When Sc4AgIn2Ga (space group R-3m) is calculated with r2SCAN, the elastic constant (C11) is 140 GPa, the elastic constant (C12) is 56.1 GPa, the elastic constant (C13) is 40.9 GPa, the elastic constant (C33) is 156 GPa, the elastic constant (C44) is 23.8 GPa and the elastic constant (C14) is -22.4 GPa.